Simulation summary

## Cu2Al2Se3S (space group C2, No. 5)
rev-vdW-DF2 results
remark: doubtful: it includes the strain energy of another functional's geometry
mixing enthalpy with respect to I-42d CuAlSe2 and I-42d CuAlS2: 4.336 meV atom⁻¹